BiSbTe3 (P2/m) / r2SCAN+D3(BJ) / average distance from Sb to its 6 nearest neighbors: 3.095 angstrom / average distance from Bi to its 6 nearest neighbors: 3.142 angstrom